First-principles data

Calculations on triclinic GeSb₂Se₅ (P1̄) with r²SCAN+rVV10 yield a conventional cell volume (Z = 2) of 447.2 Å³ and a volume per atom of 27.95 Å³.
Calculations on hexagonal Y-Ni-Pd-Al compound Y₃Ni₂PdAl₃ (P6̄) with MACE-MPA-0 (machine-learned potential) yield a conventional cell volume of 172.2 Å³ and a number of atoms in the cell of 9.
Calculations on PbSnZr2O6 (P4/mmm) with DFT-LDA yield a conventional cell volume of 138.8 Å³ and a number of formula units Z of 1.
With PET-OMAD-S (machine-learned potential), we obtain for HfTi4N5 (R-3m) a conventional cell volume (hexagonal axes) of 291.4 Å³ and a number of formula units Z of 3.
With PET-OMAD-S (machine-learned potential), we obtain for tetragonal TaMo₂SbN₂ (P4mm) a conventional cell volume (Z = 1) of 78.58 Å³ and a volume per atom of 13.10 Å³.
With HSE06+D3, we obtain for monoclinic LaBi₂Te₂I₅ (P2₁/m) a conventional cell volume (20 atoms) of 754.2 Å³.
Calculations on monoclinic CeSm₂YN₄ (cerium samarium yttrium nitride) (P2/m) with r²SCAN yield a conventional cell volume of 125.9 Å³ and a number of atoms in the cell of 8.
Calculations on cubic Ti₆PdGaN₂ (titanium palladium gallium nitride) (Fm3̄m) with r²SCAN yield a conventional cell volume of 548.0 Å³ and a number of atoms in the cell of 40.